Calculated properties

compound, symmetry, case, theory, remark, result
Cu₂MgPd₃, P3̄m1, -, HSEsol+SOC, -, theoretical band gap 0.0 eV
Ag₅La₄Ba, P4/mmm, -, r2SCAN, -, Ag 4d orbital occupancy per atom 9.8; occupied Ag 4d band centre relative to E_F -5.03 eV
Na5Co3F12, P-62m, -, r2SCAN+U, "without scattering by electrons or spins; metallic, and in good metals electrons carry most of the heat; the lattice part leaves out scattering by electrons, so may be too high", "κ_L along a at 300 K (BTE, r2SCAN+U) 1.34 W/(m K); lattice contribution to the thermal conductivity along b at 300 K (Peierls–Boltzmann equation, r2SCAN with a Hubbard U correction) 1.34 W/(m K); κ_L along c at 300 K (r2SCAN+U, phonon BTE) 3.39 W/(m K); phonon thermal conductivity κ_ph in the direction where it is highest, from the Boltzmann equation with r2SCAN+U at 300 K 3.39 W/(m K); average κ_L at 300 K without isotope scattering (r2SCAN+U, phonon BTE) 2.03 W/(m K)"
Bi₄Au₃Y₃, I4̄3d, 600 K, r2SCAN+rVV10, -, phononic part of the thermal conductivity 0.66 W/(m K); lattice thermal conductivity without isotope scattering 0.66 W/(m K); lattice contribution to the thermal conductivity with 100 nm grains 0.52 W/(m K); phonon thermal diffusivity 0.41 mm²/s; constant-volume heat capacity 1.62 MJ/(m³ K); specific-heat-weighted anharmonic phonon linewidth in percent of frequency 4.4